HSE06 gives AuGe2 (C2/c) a volume of the unit cell of 222.6 Å³ and a number of atoms in the cell of 12.
GFN1-xTB (tight binding) gives ZnCu2I4 (I-42m) a cell volume of 458.8 Å³ and a number of atoms in the cell of 14.
r2SCAN predicts that In3Ho2 (P4/m) has a conventional cell volume of 254.4 Å³ and a number of atoms in the cell of 10.
LDA gives anti-CdCl2-type caesium oxide a volume of the conventional unit cell (hexagonal axes, 9 atoms) of 275.5 Å³.
Stillinger-Weber (force field) predicts that CdZn4Se3Te2 (Imm2) has a cell volume V of 519.1 Å³ and a number of atoms in the cell of 20.
EAM (force field) predicts that Ni3Pt3FeTi (P-4m2) has a volume of the unit cell (8 atoms) of 103.5 Å³.
LDA predicts that 10H-ZnS (P63mc) has a cell volume of 374.1 Å³ and a number of atoms in the cell of 20.
r2SCAN gives Ba2GeAs2 (P21/c) a unit cell volume (Z = 4) of 636.6 Å³.
r2SCAN predicts that Al3Ru (P42/mnm) has a unit-cell volume (Z = 4) of 276.2 Å³.
PET-OMAD-S (machine-learned potential) gives BiSb (R3m) a volume of the conventional unit cell (hexagonal axes, Z = 3) of 193.6 Å³.
rigid-ion Morse (force field) gives TiSnO4 (P63mc) a volume of the unit cell (Z = 2) of 312.2 Å³.
r2SCAN predicts that Cu2CaGeS4 (I222) has a volume of the conventional unit cell of 326.6 Å³ and a number of formula units Z of 2.